Simulation summary

At the r²SCAN and r²SCAN+rVV10 level, cubic Cs3BiO3 (P2_13, No. 198) shows a maximum Pockels coefficient r_max of 0.27 pm/V, a maximum electro-optic figure of merit n³r of 1.66 pm/V, a maximum n³r/ε with ε along the applied field of 0.20 pm/V and a refractive index of 1.84.

At the r²SCAN level, cubic ordered In0.25Al0.75As (P-43m, No. 215) shows a maximum Pockels coefficient r_max of 1.67 pm/V, a maximum electro-optic figure of merit n³r of 44.9 pm/V, a maximum n³r/ε with ε along the applied field of 4.01 pm/V and a refractive index of 2.998.

According to r²SCAN and r²SCAN+rVV10, tetragonal YAgTe2 (P-42_1m, No. 113) has a maximum Pockels coefficient r_max of 0.90 pm/V, a maximum electro-optic figure of merit n³r of 26.7 pm/V and a maximum n³r/ε with ε along the applied field of 1.51 pm/V.

At the r²SCAN and r²SCAN+rVV10 level, AgC4N3 (Ima2) shows a maximum Pockels coefficient r_max of 3.66 pm/V, a maximum electro-optic figure of merit n³r of 21.2 pm/V and a maximum n³r/ε with ε along the applied field of 3.89 pm/V.

According to r²SCAN and r²SCAN+U, Ca2W3O8 (Cm) has a maximum Pockels coefficient r_max of 4.58 pm/V, a maximum electro-optic figure of merit n³r of 64.0 pm/V and a maximum n³r/ε with ε along the applied field of 6.65 pm/V.

According to r²SCAN, monoclinic Na2ZnB6O11 (C2/c, No. 15) has a maximum Pockels coefficient r_max of 0.00 pm/V, a maximum electro-optic figure of merit n³r of 0.00 pm/V and a maximum n³r/ε with ε along the applied field of 0.00 pm/V.

According to r²SCAN, orthorhombic Sr2GeO4 (Pna2_1, No. 33) has a maximum Pockels coefficient r_max of 0.52 pm/V, a maximum electro-optic figure of merit n³r of 2.98 pm/V and a maximum n³r/ε with ε along the applied field of 0.25 pm/V.

According to r²SCAN and r²SCAN+rVV10, tetragonal Ag2ZnSiTe4 (I-4, No. 82) has a maximum Pockels coefficient r_max of 6.37 pm/V, a maximum electro-optic figure of merit n³r of 180 pm/V and a maximum n³r/ε with ε along the applied field of 16.1 pm/V.

According to r²SCAN, hexagonal KLiSO4 (P6_3, No. 173) has a maximum Pockels coefficient r_max of 1.36 pm/V, a maximum electro-optic figure of merit n³r of 4.42 pm/V and a maximum n³r/ε with ε along the applied field of 0.84 pm/V.

At the r²SCAN level, monoclinic Rb5Li6B11O22 (C2, No. 5) shows a maximum Pockels coefficient r_max of 1.03 pm/V, a maximum electro-optic figure of merit n³r of 3.74 pm/V and a maximum n³r/ε with ε along the applied field of 0.57 pm/V.

According to r²SCAN, rhombohedral Bi2MgSnO6 (R3, No. 146) has a maximum Pockels coefficient r_max of 18.5 pm/V, a maximum electro-optic figure of merit n³r of 214 pm/V and a maximum n³r/ε with ε along the applied field of 7.00 pm/V.

At the r²SCAN level, rhombohedral Zn3InGaO6 (R3m, No. 160) shows a maximum Pockels coefficient r_max of 1.28 pm/V, a maximum electro-optic figure of merit n³r of 10.6 pm/V and a maximum n³r/ε with ε along the applied field of 0.93 pm/V.

At the r²SCAN level, trigonal Sc2TeO6 (P321, No. 150) shows a maximum Pockels coefficient r_max of 0.60 pm/V, a maximum electro-optic figure of merit n³r of 4.91 pm/V and a maximum n³r/ε with ε along the applied field of 0.33 pm/V.

At the r²SCAN level, Be2GeSiP4 (I-4) shows a maximum Pockels coefficient r_max of 1.17 pm/V, a maximum electro-optic figure of merit n³r of 32.4 pm/V and a maximum n³r/ε with ε along the applied field of 3.13 pm/V.

According to r²SCAN and r²SCAN+rVV10, Ag3NbSe4 (P-43m) has a maximum Pockels coefficient r_max of 0.44 pm/V, a maximum electro-optic figure of merit n³r of 5.74 pm/V, a maximum n³r/ε with ε along the applied field of 0.98 pm/V and a refractive index of 2.347.

According to r²SCAN and r²SCAN+rVV10, rhombohedral ordered Sr0.5Ca0.5Se0.5S0.5 (R3m, No. 160) has a maximum Pockels coefficient r_max of 0.18 pm/V, a maximum electro-optic figure of merit n³r of 1.86 pm/V and a maximum n³r/ε with ε along the applied field of 0.18 pm/V.